Computed values

1. AlF$_{3}$ (space group Pm$\bar{3}$m, no. 221), Ge$_{\mathrm{Al}}$ center, substituted fraction x = 1/16: LDA calculated widest DOS gap near the Fermi level E$_{F}$ 3.774 eV, calculated ε(lowest unoccupied) − ε(highest occupied) 0.559 eV [experiment: undoped AlF3 (R-3c): band gap 11.0 eV (approximate value)]